* Rb3NaNp2Se6 (C2/m): r2SCAN+rVV10 net spin moment 0.0 Bohr magnetons per atom
* Rb3TlCl4 (I4/mmm, no. 139): r2SCAN+SOC mean atomic volume 35 Å³/atom
* Ca2Rh3Ir2B4 (Fmmm): r2SCAN meta-GGA DOS(EF) (with SOC) 0.33 per eV per atom, SOC-corrected cohesive energy 5.94 eV per atom
* C8H24Cl2CuN4O8 (P-1, no. 2): r2SCAN+rVV10 dE_g/dP -12.8 meV/GPa, theoretical derivative of the band gap with respect to ln V 0.18 eV, theoretical volume deformation potential of the minimum direct band gap -1.29 eV, B 14.4 GPa
* ScPSe3 (P21/m, no. 11): DFT (PBEsol) lowest zone-centre optic mode frequency (negative when imaginary) -42.55 cm⁻¹
* HfTa2Si2 (P4/mbm, no. 127): r2SCAN meta-GGA DOS(EF) (with SOC) 0.21 per eV per atom, SOC-corrected cohesive energy 6.77 eV per atom
* Mo3Rh4Ni (Cmm2, no. 35): OFR2 heat of formation -0.1 eV per atom
* RbTlSnI4 (I4mm, no. 107): r2SCAN+rVV10 electron eff. mass (ab plane) 0.14 m_e, effective mass of electrons along the crystallographic c axis 6.8 m_e